Calculated properties

compound; symmetry; method; remark; result
TaNiRhIr; Pmmm; r²SCAN; metallic, and in good metals electrons carry most of the heat; "electronic thermal conductivity κe at 300 K estimated using the Wiedemann-Franz law 35 W/(m·K); Pugh ratio (K/G) 1.91; longitudinal sound velocity vL 5.50 km s⁻¹; transverse speed of sound 3.06 km s⁻¹; Debye-averaged speed of sound 3.40 km s⁻¹; Debye temperature TD 422 K; κ_min 1.1 W/(m·K)"
LaRhPtAl₂; P4/nmm; r²SCAN; -; "imaginary part of the interband dielectric function at 3 eV 10; imaginary part of the interband dielectric function at 5 eV 6.4"
Fe₁₅Pd; Pm-3m; r²SCAN; -; "density of states within about 0.4 eV of the Fermi energy 0.656 states/eV per atom; electron spin polarization in an energy window around EF -60.35 %; highest spin moment of any atom 2.869 Bohr magnetons"
BaMgF₆; C2/m; HSE06; -; "ε∞ 2.68; refractive index 1.64; birefringence 0.580; electronic zero-frequency reflectivity R(0) 0.058; electronic contribution to the polarizability 10.0 Å³ per formula unit"
amorphous Ga45In36Sn11Zn8 oxide; -; r2SCAN+rVV10; a learned potential made the glass; "harmonic specific heat at 100 K 0.182 kJ/(kg K); harmonic specific heat at 150 K 0.266 kJ/(kg K); harmonic specific heat at 200 K 0.332 kJ/(kg K); harmonic specific heat at 250 K 0.381 kJ/(kg K); harmonic specific heat at 300 K 0.417 kJ/(kg K); harmonic specific heat at 400 K 0.463 kJ/(kg K)"
Na₃MoO₃F₃; R3; r²SCAN; -; "maximum e33 over all directions 0.48 C/m²; largest longitudinal piezoelectric charge coefficient 8.3 pC/N; maximum shear piezoelectric charge constant 8.2 pC/N; magnitude of the hydrostatic piezoelectric coefficient dh 5.0 pC/N; maximum g33 over all directions 146 mV m/N; max. thickness-mode k² 5.9 %"
SiSn; Cm; HSE06; -; atomic volume 27 Å³ per atom
CaLaMg₂Ni; P4/mmm; r²SCAN; -; ρλ figure of merit along the worst transport axis 29.8 ×10⁻¹⁶ Ω m²